Hg3Zn3S2Se4 (P3m1); optB88-vdW; V/N 26.0 Å^3/atom
tetragonal SnIn2S (No. 122); r2SCAN+rVV10; bulk elastic modulus 46 GPa
trigonal KCs2Sb2Cl9 (No. 164); r2SCAN+rVV10; electron mass m* in the basal (ab) plane 0.86 m0; electron mass parallel to the c-axis 0.64 m0
trigonal Rh3ZrY2 (No. 164), (10-10) surface plane, t_film = 4.1 Å; MS-B86bl (remark: doubtful: it includes the strain energy of another functional's geometry); E_surf 1.46 J m⁻²
monoclinic Np2MnRb2Te6 (No. 12); r2SCAN+rVV10; ħω_p 0.99 eV; v_F,rms 1.48 ×10⁵ m/s; interconnect figure of merit ρλ 86.4 ×10⁻¹⁶ Ω m²; minimum unscreened plasma frequency 0.16 eV; maximum Drude plasma frequency 1.31 eV; figure of merit ρλ along the optimal transport axis 52.6 ×10⁻¹⁶ Ω m²
orthorhombic WO3 (No. 63); r2SCAN + spin-orbit coupling; σ_aa/τ at zero doping and T = 900 K 0.00021 ×10¹⁸ per Ω m s; ratio of b-axis electrical conductivity to relaxation time at 900 K without doping 0.00021 ×10¹⁸ per Ω m s; intrinsic c-axis conductivity normalised by the relaxation time τ at 900 K 0.00057 ×10¹⁸ per Ω m s
monoclinic CuK2Si4O10 (No. 11); r2SCAN+U; largest magnetic moment from the spin density integrated over an atomic sphere 0.74 μ_B; stabilization energy of the best altermagnetic state over the best competing magnetic state -0.2 meV per magnetic atom
K2Hg3Ge2S8 (C2); r2SCAN+rVV10 and r2SCAN; largest thickness-shear coupling k² 1.3 %; maximum effective transverse piezoelectric coefficient e_31,f 0.10 C m⁻²; largest piezoelectric energy harvesting (PEH) figure of merit 0.12 GPa
monoclinic ZrCu2Na2S4 (No. 12); r2SCAN + spin-orbit coupling; spin splitting ΔE_VB 0.00 meV; k-linear spin-splitting coefficient of the valence band 0.00 eV Å; conduction band spin-splitting energy 0.00 meV; k-linear conduction-band spin-splitting coefficient 0.00 eV Å
monoclinic GaCu2Au6 (No. 12), neutral missing Cu atom (VCu), periodic cell with 36 atoms; PBEsol; density of states N(E) averaged over approximately E_F ± 0.4 eV 0.288 states/eV per atom
monoclinic InBiS2 (No. 11); r2SCAN+rVV10; shortest In–S bond length 2.56 Å; shortest Bi–S bond length 2.68 Å
Li2Y2PaS6 (C2/m); r2SCAN; average atomic basin volume of lithium from Bader analysis 4.0 Å^3; average atomic basin volume of yttrium from Bader analysis 14.4 Å^3; average atomic basin volume of protactinium from Bader analysis 19.9 Å^3; average atomic basin volume of sulfur from Bader analysis 32.5 Å^3